Computed values

Formula, Space group, Functional, Remark, Unit cell volume [Å³], Number of atoms in the cell
Sr8TeSe3H8, C2/m, PBEsol, doubtful: it relaxed to a cell whose proportions differ from the given one's by over 8%, 803.3, 40